First-principles data

Within r2SCAN+U, CoAl2O4 (Fd-3m) is found to have a formation enthalpy of -2.8 eV per atom. Experimentally, it has a formation enthalpy of -2.8825 eV/atom (cubic, 298 K).
monoclinic BaSrLaBiO$_{6}$ (Cm) was studied in DFT-HSE06, where its theoretical band-gap energy equals 3.6 eV.
Within DFT-HSE06, the Ag 3d5/2 core level of AgInS2 (Pna21) is found to have a core-level binding energy referenced to the VBM of 364.68 eV.
Within r2SCAN+U+rVV10, trigonal RbPbCrCl$_{6}$ (P312) is found to have a Cl quadrupolar coupling magnitude of 20.6 MHz and a highest Cl NQR frequency of 11.2 MHz.
Within DFT-r2SCAN, orthorhombic Mo$_{3}$CrB$_{4}$ (Amm2) is found to have a local magnetic moment on Cr of 1.80 Bohr magnetons.
Within r2SCAN+rVV10, the 119Sn Mössbauer spectrum of monoclinic KTlSnSe$_{2}$ (C2/m) is found to have a Sn IS vs. CaSnO$_{3}$ or SnO$_{2}$ of 2.87 mm/s, a Mössbauer quadrupole splitting of tin of 1.40 mm/s, a Sn-site V$_{zz}$ of -16.9 ×10²¹ V/m² and an asymmetry parameter η of the Sn EFG tensor of 0.17.
C16H15NO8 (P-1) was studied in r2SCAN+rVV10, where its distance to the convex hull equals 192 meV/atom, its cohesion energy equals 5.10 eV per atom and its crystal density equals 1.66 g/cm3.
Within DFT-r2SCAN, tetragonal Sc$_{2}$TaPd$_{9}$ (P4/mmm) is found to have a volume per atom of 16 Å3/atom.